formula  symmetry  system  method  surface energy σ [J m⁻²]
Pd₈Sb(411) slab  No. 139  -  r2SCAN  1.48
MnPd7  Fm-3m  (100) surface  r2SCAN  1.76
Ti₂Pd₃Ag(101) slab  No. 123  11.0 Å film  EAM (force field)  1.54
PbO₂(0001) slab  No. 164  -  r2SCAN  0.05